Calculations on CdCu2Pr2 [C2/m] with DFT (r2SCAN) yield a NN Cu–Cu separation of 2.52 Å, a Cu–Cd nearest-neighbor distance of 2.97 Å and a Pr–Cu nearest-neighbor distance of 3.03 Å.
With r²SCAN with spin–orbit coupling, we obtain for conduction electrons in AlAsBiO6 [P-31c] (remark: The undoped crystal's own electrons and holes change the coefficient by 10 μV/K or more up to 10²¹ per cm³ at 300 K, up to 10²¹ at 600 K and up to 10²¹ at 900 K, and the second set's often at heavier doping and lower temperature too. Those values, of which some even have their sign reversed, hang on the overlap, and on giving electrons and holes the same relaxation time. r2SCAN can close a real gap. HSE06 gives these bands no gap) a S at carrier concentration 1e+18 cm⁻³ and T = 300 K of 3 uV/K, a S at carrier concentration 1e+19 cm⁻³ and T = 300 K of 2 uV/K, a S at carrier concentration 1e+20 cm⁻³ and T = 300 K of -1 uV/K and a S at carrier concentration 1e+21 cm⁻³ and T = 300 K of -25 uV/K.
With DFT (r2SCAN), we obtain for ScCuAl [P-62m] a principal component of the electric field gradient at the scandium site of -1.36 ×10²¹ V/m², an EFG asymmetry parameter η at the Sc site of 0.84, a Sc quadrupolar coupling constant CQ (absolute value) of 7.21 MHz, a highest zero-field quadrupole resonance frequency of the Sc nuclei of 1.43 MHz, a principal component of the electric field gradient at the aluminum site of 0.99 ×10²¹ V/m² and an EFG asymmetry parameter η at the Al site of 0.92.
With DFT (r2SCAN), we obtain for BaF12K2Zn3 [R-3m] a number of electrons in occupied 3p states per K atom of 6.0, a K 3p-band center vs. EF (occupied states) of -10.40 eV, a number of electrons in occupied 5p states per Ba atom of 5.9, a Ba 5p-band center vs. EF (occupied states) of -9.00 eV, a number of electrons in occupied 3d states per Zn atom of 9.7 and a Zn 3d-band center vs. EF (occupied states) of -4.38 eV.
Calculations on a gallium-on-antimony antisite paired with a substitutional tellurium impurity at the antimony site in zinc-blende GaSb with hybrid DFT (HSE06) yield a spin magnetic moment in the -1 charge state of 0 μ_B.
Calculations on the (411) facet of BaCd11 [I41/amd] with DFT (r2SCAN) yield an E_surf of 0.74 J/m^2.
Calculations on Ru-99 Moessbauer spectrometry of B4Ir3La2Ru2 [Fmmm] with DFT (r2SCAN) yield a Ru Mössbauer shift δ (w.r.t. Ru metal) of -0.30 mm/s, an eQV_zz(Ru) of 0.46 mm/s, a principal component of the electric field gradient at the ruthenium site of 5.95 ×10²¹ V/m² and an EFG asymmetry parameter η at the Ru site of 0.31.
Calculations on Li3Sb [Fm-3m] with PBEsol0 yield a computed VBM–CBM gap of 1.87 eV. Experiment gives Li3Sb (Fm-3m) a band gap of 1.25 eV (β).
Calculations on HfInRh4Zn2 [P4/mmm] with DFT (r2SCAN) yield a mean Bader charge on hafnium atoms of 1.75 e, a mean Bader charge on rhodium atoms of -0.79 e, a mean Bader charge on zinc atoms of 0.37 e and a mean Bader charge on indium atoms of 0.68 e.
With RPA+ on HSE06's orbitals, we obtain for a neutral oxygen vacancy in GeO2 (rutile, net charge 0) (remark: this method missed its lab check) an E_f relative to half a free O2 molecule of 5.33 eV.
With DFT (r2SCAN), we obtain for orthorhombic CuLa2O4 a band-gap shift per unit pressure of 5.8 meV/GPa, a computed band-gap deformation potential dE_g/d ln V of -0.77 eV, a computed V(∂Eg^dir/∂V) of -0.17 eV, a d(log moment)/d(log volume) of 0.40 and a bulk modulus −V(∂P/∂V) of 133 GPa. Experiment gives CuLa2O4 (Cmce) a bulk modulus of 113 GPa (single crystal, 297 K, from measured elastic stiffnesses, parallelepiped resonance).
With r²SCAN+rVV10, we obtain for BaCa3Pt [Pmn21] a principal component of the electric field gradient at the barium site of -3.21 ×10²¹ V/m², an EFG asymmetry parameter η at the Ba site of 0.75, a Ba quadrupolar coupling constant CQ (absolute value) of 18.3 MHz and a highest zero-field quadrupole resonance frequency of the Ba nuclei of 9.96 MHz.
With DFT (r2SCAN), we obtain for BaZnGe [P63/mmc] a DOS(EF) of 0.20 per eV per atom.
With PBEsol+D3(BJ), we obtain for Mg4S2SeTe [Pm] (remark: doubtful) a harmonic average of the effective mass of holes over crystal directions of 0.546 m_e.
Calculations on Hf5Sn3 on a Ga2AsP(110) substrate with r²SCAN with HSE06 band edges (remark: this method failed its lab check) yield a Schottky barrier to the conduction band of 0.99 eV and a Schottky barrier to the valence band of 0.82 eV.
Calculations on CdCu2SSnTe3 [Cm] with the study of doping limits (r²SCAN+rVV10, against HSE06's band edges) yield an EC − EF at the n-type doping limit of 0.28 eV and an E_pin(p-type) − E_VBM of -0.04 eV.